PET-MAD-S 1.6 (machine-learned potential) run on LiLaW2S8 [No. 82] finished: conventional cell volume = 571.6 Å³, number of formula units Z = 2